Calculated properties

Compound & Symmetry & System & Method & Remark & Result \\
\hline
monoclinic Cu₃Ga₃Te₄Se₂ & #5 & Mg_{Ga} defect, Wyckoff 4c, x = 0.04, y = 0.5, z = 0.79, in the chemical potential limit that most favors the defect & r²SCAN+rVV10 with HSE06 band edges & - & formation energy in the 0 charge state with the Fermi level at the valence band maximum 0.89 eV; formation energy in the -1 charge state with the Fermi level at the valence band maximum 0.92 eV \\
columbite-type MgV₂O₆ & - & Oᵢ defect, at the allowed chemical potentials that minimize its formation energy & r²SCAN with HSE06 band edges & further charges may be stable & formation energy in the +2 charge state with the Fermi level at the valence band maximum 0.86 eV; formation energy in the +1 charge state with the Fermi level at the valence band maximum 1.87 eV; formation energy in the 0 charge state with the Fermi level at the valence band maximum 3.42 eV \\
rhombohedral ZnTiF₆ & #148 & Ta_{Ti} defect, at the allowed chemical potentials that minimize its formation energy & r²SCAN with HSE06 band edges & further charges may be stable; Its formation energy is below zero at every Fermi level, so either the crystal takes up this defect in bulk, or a competing phase that would limit it isn't listed & formation energy in the +1 charge state with the Fermi level at the valence band maximum -5.25 eV \\
tetragonal AgCuCdGeSe₄ & #82 & Hᵢ defect, at the allowed chemical potentials that minimize its formation energy & r²SCAN+rVV10 with HSE06 band edges & - & formation energy in the +1 charge state with the Fermi level at the valence band maximum 0.98 eV; formation energy in the 0 charge state with the Fermi level at the valence band maximum 1.79 eV; formation energy in the -1 charge state with the Fermi level at the valence band maximum 2.69 eV \\
tetragonal LiScO₂ & #141 & V_{O} defect, at the allowed chemical potentials that minimize its formation energy & r²SCAN with HSE06 band edges & further charges may be stable & formation energy in the +2 charge state with the Fermi level at the valence band maximum -6.84 eV; formation energy in the +1 charge state with the Fermi level at the valence band maximum -3.60 eV; formation energy in the 0 charge state with the Fermi level at the valence band maximum 0.68 eV \\
cubic ordered Ga₀.₇₅Al₀.₂₅P & #215 & V_{Al} defect, at the allowed chemical potentials that minimize its formation energy & r²SCAN with HSE06 band edges & - & formation energy in the -3 charge state with the Fermi level at the valence band maximum 6.93 eV \\
tetragonal Cd₂GeSiP₄ & #82 & Sm_{Cd} defect, Wyckoff 2c, x = 0, y = 0.5, z = 0.25, in the chemical potential limit that most favors the defect & r²SCAN with HSE06 band edges & - & formation energy in the +1 charge state with the Fermi level at the valence band maximum 0.85 eV; formation energy in the 0 charge state with the Fermi level at the valence band maximum 2.57 eV; formation energy in the -1 charge state with the Fermi level at the valence band maximum 4.46 eV; formation energy in the -2 charge state with the Fermi level at the valence band maximum 6.73 eV; formation energy in the -3 charge state with the Fermi level at the valence band maximum 8.98 eV \\
monoclinic BiSbTe₃ & #10 & Sbᵢ defect, at the allowed chemical potentials that minimize its formation energy & r²SCAN+rVV10 with HSE06 band edges & further charges may be stable & formation energy in the +3 charge state with the Fermi level at the valence band maximum 0.63 eV; formation energy in the +1 charge state with the Fermi level at the valence band maximum 1.65 eV \\
Ba2Ge & Pnma & interstitial Ge, in the growth that favours it most & r²SCAN with HSE06 band edges & further charges may be stable & formation energy in the +1 charge state with the Fermi level at the valence band maximum 1.22 eV; formation energy in the 0 charge state with the Fermi level at the valence band maximum 1.30 eV; formation energy in the -1 charge state with the Fermi level at the valence band maximum 1.54 eV; formation energy in the -2 charge state with the Fermi level at the valence band maximum 1.98 eV \\
tetragonal Ca₂ZnN₂ & #139 & Zn_{N} defect, at the allowed chemical potentials that minimize its formation energy & r²SCAN with HSE06 band edges & further charges may be stable & formation energy in the +1 charge state with the Fermi level at the valence band maximum 1.75 eV; formation energy in the 0 charge state with the Fermi level at the valence band maximum 2.94 eV; formation energy in the -1 charge state with the Fermi level at the valence band maximum 4.66 eV \\
Bi2Se2S & Pnma & Se on Bi's site, site 4c at 0.34 0.25 0.96, in the growth that favours it most & r²SCAN+rVV10 with HSE06 band edges & - & formation energy in the +1 charge state with the Fermi level at the valence band maximum 0.06 eV; formation energy in the 0 charge state with the Fermi level at the valence band maximum 1.10 eV; formation energy in the -1 charge state with the Fermi level at the valence band maximum 1.87 eV \\
AgMg2AlSe4 & I-42m & interstitial H, in the growth that favours it most & r²SCAN+rVV10 with HSE06 band edges & further charges may be stable & formation energy in the +1 charge state with the Fermi level at the valence band maximum 0.31 eV; formation energy in the -1 charge state with the Fermi level at the valence band maximum 3.62 eV \\